Simulation summary

## stannite Cu2ZnSiTe4 (I-42m), P on Si's site
r2SCAN+rVV10 with HSE06 band edges results
transition level above valence band (+1/0): 0.40 eV
transition level below conduction band (+1/0): 0.63 eV
transition level above valence band (0/-1): 0.80 eV
transition level below conduction band (0/-1): 0.23 eV

## FeGaHfRh (F-43m), (100) slab, FeRh-terminated, with HfGa beneath
r²SCAN results
work function: 4.28 eV